r²SCAN+rVV10 run on (010) K₂PdSe₂ surface (#71), terminated by Se over K₂Pd, from the bulk band edges finished: E_vac − E_CBM = 4.28 eV
HSE run on monoclinic zirconia (#14), Ag replacing Zr finished: emission FWHM at room temperature for hole capture in charge state -3 = 0.66 eV
PBEsol+DMFT at 600 K with a fixed double counting run on Ca3Mo2O7 (Cc), double counting: fixed, bands: pbesol, kelvin: 600 finished: magnetic-ion character at the poorer band edge in DMFT, set to 0 if gapless or if a wide band determines the gap = 0.00 %
r²SCAN run on Zr₅Si₂As₂ (#64) finished: resistivity ρ at 300 K = 54.3 μΩ-cm
HSE run on Ti2Ir2BiAs (Pm), O on As's site, site 1b at 0.12 0.5 0.88 finished: (2-/-) CTL above the VBM = 0.80 eV, (2-/-) CTL below the CBM = 0.44 eV, (3-/2-) CTL above the VBM = 0.89 eV, (3-/2-) CTL below the CBM = 0.35 eV
a dielectric-dependent hybrid with spin–orbit coupling run on PbHfO₃/BaₓCa₁₋ₓHfO₃ (x = 0.5) on a (001) PrScO₃ substrate finished: hole barrier from PbHfO₃ into Ba₀.₅Ca₀.₅HfO₃ = 1.323 eV, calculated Eg(PbHfO₃) = 3.424 eV, calculated Eg(Ba₀.₅Ca₀.₅HfO₃) = 5.987 eV
r²SCAN+rVV10 run on Rb3Ca2Br3Cl4 (Immm) finished: energy above the convex hull = 45 meV atom⁻¹, crystal binding energy relative to isolated atoms = 3.76 eV per atom, density = 2.92 g/cm³
r²SCAN run on Ta₈CN₇ (#225) (remark: metallic, and in good metals electrons carry most of the heat) finished: K/G = 2.55, longitudinal acoustic velocity = 5.89 km s⁻¹, transverse sound velocity = 2.99 km s⁻¹, average speed of sound = 3.35 km s⁻¹, T_Debye = 452 K, lower limit of lattice thermal conductivity = 1.4 W/(m·K)
r²SCAN run on Si(110)–PtSi interface, with interfacial Te finished: interfacial energy = 0.82 J m-2
r²SCAN+rVV10 run on InTeBr (#14) finished: pressure coefficient of the band gap dE_g/dP = -76.5 meV/GPa, calculated derivative of the band gap with respect to ln V = 1.22 eV, calculated aV (lowest direct gap) = 1.22 eV, bulk modulus of elasticity = 16.0 GPa
HSE run on NiAu2F8 (C2) finished: calculated monolayer energy gap = 4.09 eV
r²SCAN run on K₄BaSi₃O₉ (#40) (remark: without LO-TO splitting) finished: highest Γ-point phonon frequency = 1069 cm-1
GGA-PBEsol run on Co₂NiSn (#123) finished: DOS near EF (about ±0.2 eV) = 1.318 states/eV per atom, average electron speed at the Fermi level = 1.516 10⁵ m/s, spin polarisation near the Fermi level = -77.29 %, Voigt–Reuss–Hill shear modulus = 84.15 GPa, Hill Young's modulus EH = 220.8 GPa, elastic stiffness constant C11 = 275.9 GPa
GGA-PBEsol run on Tl₂PdCl₃Br (#38) (remark: without LO-TO splitting) finished: highest Γ-point phonon frequency = 328 cm-1
BEEF-vdW run on Ge2Y2S5 (P-3m1) finished: electron effective mass = 0.37 m_0
r²SCAN+rVV10 run on (101) Rb₂HgSnTe₄ surface (#121), terminated by half a layer of RbSn over Te finished: surface energy σ = 0.47 J m-2
r²SCAN and HSE06 run on SrMnAsF (P4/nmm) finished: wavenumber of the most intense infrared band = 231 cm-1, integrated intensity of the strongest infrared absorption band = 283 km/mol, summed IR intensity ΣI_IR = 1006 km/mol, highest polar longitudinal optical phonon frequency = 371 cm-1
r²SCAN run on TaCdAg (#129) finished: DOS near EF (about ±0.2 eV) = 0.596 states/eV per atom, orientationally averaged unscreened plasma frequency = 4.948 eV, unscreened plasma energy in the basal plane = 5.647 eV, Drude ħω_p (c-axis component) = 3.107 eV, ρ0λ averaged over transport directions = 12.62 10⁻¹⁶ Ω m², basal-plane resistivity scaling figure of merit (ρ0λ) = 9.767 10⁻¹⁶ Ω m²
r²SCAN run on CsPaPuO6 (Imma) finished: hole eff. mass (c direction) = 9.2 m_0, hole effective mass along [100] = 12 m_0, mh* along b = 18 m_0
r²SCAN run on Cu₃GeO₂(PO₄)₂ (#11) finished: energy above the convex hull = 17 meV atom⁻¹, crystal binding energy relative to isolated atoms = 4.85 eV per atom, density = 4.47 g/cm³
r²SCAN run on EuIr2P2 (P3221) finished: phonon free energy Fph(50 K) = 39 meV atom⁻¹, phonon free energy Fph(100 K) = 36 meV atom⁻¹, phonon free energy Fph(200 K) = 18 meV atom⁻¹, phonon free energy Fph(298 K) = -10 meV atom⁻¹, phonon free energy Fph(600 K) = -135 meV atom⁻¹, phonon free energy Fph(1000 K) = -360 meV atom⁻¹
r²SCAN run on Nb₄AuC₃ (#194) finished: worst-axis ρ0λ = 26.4 ×10⁻¹⁶ Ω m²
r²SCAN run on MoPt₂Ge₂Si (#26) finished: Im ε_inter at ħω = 3 eV = 17, Im ε_inter at ħω = 5 eV = 14
r²SCAN+rVV10 run on RbKLiAs (#160) finished: hole effective mass mh* in the (001) plane = 1.2 m_0